Simulation summary

Task: estimate the r2SCAN meta-GGA result for Cu2Sc2Ge4O13 (P21/m, #11).
Answer: mean on-site force constant Φ_ii of Cu 212 N/m, mean on-site force constant Φ_ii of Sc 255 N/m, mean on-site force constant Φ_ii of Ge 588 N/m and mean on-site force constant Φ_ii of O 272 N/m

Task: estimate the r2SCAN+D3(BJ) result for a sheet of ZrSSe (Pmn21) (5 layers).
Answer: cleaving energy 0.34 J/m2

Task: estimate the r2SCAN+rVV10 result for Ba4Te3Se (Pmmm, #47) (at 300 K).
Answer: a-axis lattice thermal conductivity 4.3 W/m·K, κ_L along b 4.6 W/m·K and c-axis phonon thermal conductivity k_ph 4.3 W/m·K

Q: What does HSE06 hybrid DFT give for wurtzite LiBr (P63mc, #186)?
A: The computed energy gap is 6.15 eV.
In the lab, LiBr (NaCl structure, Fm-3m) shows a band gap of 7.95 eV.

Task: estimate the r2SCAN meta-GGA result for ScZrSnC (P-3m1).
Answer: N(E_F) including spin-orbit coupling 0.48 per eV per atom

Q: What does r2SCAN+rVV10 give for CrS6F2 (C2/m, #12)?
A: The site-averaged Cr spin moment (incl. induced contributions) is 4 μ_B.

Q: What does r2SCAN meta-GGA give for NiRu3As6P2 (P2/m, #10)?
A: The ε″ (interband, 0.5 eV) is 13, the ε″ (interband, 0.75 eV) is 12, the ε″ (interband, 1 eV) is 7.5, the ε″ (interband, 1.25 eV) is 7.8, the ε″ (interband, 1.5 eV) is 10 and the ε″ (interband, 2 eV) is 13.

Q: What does r2SCAN meta-GGA give for NbPd6Ag (P4/mmm)?
A: The lightness (L*) is 85, the a* is -1, the b* coordinate in CIELAB colour space is 2 and the metric chroma C*_ab is 3.

Task: estimate the r2SCAN meta-GGA result for Mg2In4Ga (P1, #1).
Answer: ρλ along the worst axis 14.2 ×10⁻¹⁶ Ω m²

Task: estimate the HSE06 hybrid DFT result for interstitial Co in amorphous Si3N4 (mean over sites) (remark: this method missed its lab check in oxides; a learned potential made the glass; only 1 of 6 sites gave a value).
Answer: vertical level position in the gap measured from E_V, charge change +3 to +2 0.25 eV, E_CBM − ε_vert(+3→+2) 4.22 eV, vertical level position in the gap measured from E_V, charge change +1 to 0 2.84 eV and E_CBM − ε_vert(+1→0) 1.35 eV

Task: estimate the r2SCAN meta-GGA result for ThAu2Ge2 (I4/mmm).
Answer: 6d orbital population per Th atom (occupied states) 2.7, normalized first moment of the occupied Th 6d projected density of states about E_F -3.33 eV, 5f orbital population per Th atom (occupied states) 0.6, normalized first moment of the occupied Th 5f projected density of states about E_F -1.84 eV, 5d orbital population per Au atom (occupied states) 9.6 and normalized first moment of the occupied Au 5d projected density of states about E_F -5.71 eV

Q: What does r2SCAN meta-GGA give for SrCaNI (P-6m2, #187)?
A: The cell parameter a is 3.906 Å and the unit cell dimension c is 15.03 Å.

Task: estimate the r2SCAN shifted to the HSE06 gap result for AcGaRuO6 (P-31c, #163).
Answer: computed E_onset − E_g 0.07 eV, direct-transition absorption onset at α = 10 × 10⁴ cm⁻¹ 1.73 eV, direct contribution to the absorption coefficient at 589 nm 2.8 per μm and ideal PCE at 0.5 μm absorber thickness (direct transitions only) 27.7 %

Q: What does HSE06 hybrid DFT give for HgInAlTe4 (I-4, #82)?
A: The magnetic moment per atom is 0.00 Bohr magnetons per atom.

Task: estimate the r2SCAN+rVV10 result for LaPdBi2 (I4/mmm, #139).
Answer: plasma energy 3.89 eV, root-mean-square Fermi velocity 5.26 ×10⁵ m/s, product of electrical resistivity ρ and carrier mean free path λ 18.7 ×10⁻¹⁶ Ω m², lowest free-carrier plasma energy 2.78 eV, maximum Drude plasma frequency 4.34 eV and ρ_0λ along the best axis 15.5 ×10⁻¹⁶ Ω m²

Task: estimate the r2SCAN meta-GGA result for Y3Mg3CuSi2 (P-62m).
Answer: elastic stiffness constant C11 136 GPa, elastic stiffness constant C12 27.8 GPa, elastic stiffness constant C13 54.2 GPa, elastic stiffness constant C33 117 GPa and elastic stiffness constant C44 75.2 GPa

Task: estimate the r2SCAN+rVV10 result for In3Te (P63/mmc, #194).
Answer: ε″ (interband, 3 eV) 16 and ε″ (interband, 5 eV) 3.6

Q: What does r2SCAN meta-GGA give for BaAl4O7 (Pmn21)?
A: The powder SHG coefficient is 0.10 pm/V and the d_max for E(2ω) ∥ E(ω) is 0.15 pm/V.

Q: What does r2SCAN meta-GGA give for AuSn2 (Pnnm)?
A: The plasma energy is 5.73 eV, the root-mean-square Fermi velocity is 9.97 ×10⁵ m/s, the product of electrical resistivity ρ and carrier mean free path λ is 16.1 ×10⁻¹⁶ Ω m², the lowest free-carrier plasma energy is 4.18 eV, the maximum Drude plasma frequency is 6.64 eV and the ρ_0λ along the best axis is 11.8 ×10⁻¹⁶ Ω m².

Q: What does r2SCAN meta-GGA give for Ca2GeS3 (Immm)?
A: The 4s orbital population per Ge atom (occupied states) is 1.9, the normalized first moment of the occupied Ge 4s projected density of states about the VBM is -6.31 eV, the 4p orbital population per Ge atom (occupied states) is 1.8, the 3p orbital population per S atom (occupied states) is 5.1 and the normalized first moment of the occupied S 3p projected density of states about the VBM is -2.34 eV.

Q: What does r2SCAN meta-GGA give for β-FeB (Pnma, #62)?
A: The formation energy is -0.25 eV/atom.
As measured, it has a formation enthalpy of -71.1 kJ/mol, or -0.368 eV/atom (orthorhombic, 298.15 K).

Q: What does r2SCAN meta-GGA give for Zn3V2TeO10 (P21/c, #14)?
A: The energy above the convex hull is 0.0 meV per atom, the crystal binding energy relative to isolated atoms is 4.74 eV/atom, the calculated density is 4.48 g/cm³ and the SOC-corrected formation energy is -1.961 eV/atom.
Measurements on Zn3V2TeO10 (phase not stated) find a density of 4.447 g/cm³ (calculated from X-ray cell).

Q: What does r2SCAN+U give for LiMoSiO4 (Cmcm)?
A: The volume is 10.5 A^3/atom.

Task: estimate the r2SCAN meta-GGA result for CuAu5 (P4/mmm, #123).
Answer: ρλ along the worst axis 9.32 ×10⁻¹⁶ Ω m²

Q: What does DFT-LDA give for BiGaO2S (P4mm, #99)?
A: The effective mass of electrons is 0.28 m0.

Task: estimate the r2SCAN meta-GGA result for La6RuIr (R-3, #148).
Answer: 5d orbital population per La atom (occupied states) 2.1, normalized first moment of the occupied La 5d projected density of states about E_F -1.57 eV, 4f orbital population per La atom (occupied states) 0.1, normalized first moment of the occupied La 4f projected density of states about E_F -1.82 eV, 4d orbital population per Ru atom (occupied states) 7.4 and normalized first moment of the occupied Ru 4d projected density of states about E_F -2.24 eV

Task: estimate the r2SCAN meta-GGA result for TaNb2W3Mo6 (Immm, #71).
Answer: average Bader volume of Ta 14.7 Å³, average Bader volume of Nb 14.0 Å³, average Bader volume of W 17.8 Å³ and average Bader volume of Mo 16.4 Å³

Task: estimate the DFT (PBEsol) result for Pt3AgCu4 (Pmm2).
Answer: cell parameter a 2.703 Å, b-axis length 7.485 Å, unit cell dimension c 5.346 Å, calculated density 14.54 g/cm³ and mean NN distance 2.567 Å

Task: estimate the r2SCAN meta-GGA result for Na3MnIn3S8 (R-3m, #166).
Answer: magnetic moment per atom 0.00 Bohr magnetons per atom

Q: What does r2SCAN meta-GGA give for SrBeF4 (P21/c, #14)?
A: The centroid of the Sr-projected phonon DOS is 131 1/cm, the centroid of the Be-projected phonon DOS is 733 1/cm and the centroid of the F-projected phonon DOS is 299 1/cm.

Task: estimate the MGGAC result for TiNi3Zn2 (P4/mmm).
Answer: computed energy gap 0.00 eV

Task: estimate the r2SCAN meta-GGA result for CuAlSnSe4 (I-4, #82) (-2% biaxial strain in the (001) plane).
Answer: lowest zone-centre optic mode frequency (negative when imaginary) 67.34 1/cm